Au₄Ga₄Sn₃ (Immm, orthorhombic); r²SCAN; electrons per atom (filled shells, Au 5d) 9.5; band centre from the Fermi level (filled shells, Au 5d) -5.19 eV; electrons per atom (filled shells, Ga 4s) 1.3; band centre from the Fermi level (filled shells, Ga 4s) -6.12 eV; electrons per atom (filled shells, Ga 4p) 2.1; band centre from the Fermi level (filled shells, Ga 4p) -4.10 eV
Ca3U2PuN6 (C2/m); r²SCAN; electrons per atom (filled shells, U 6d) 1.9; band centre from the Fermi level (filled shells, U 6d) -3.98 eV; electrons per atom (filled shells, U 5f) 2.7; band centre from the Fermi level (filled shells, U 5f) -1.75 eV; electrons per atom (filled shells, Pu 6d) 1.6; band centre from the Fermi level (filled shells, Pu 6d) -3.57 eV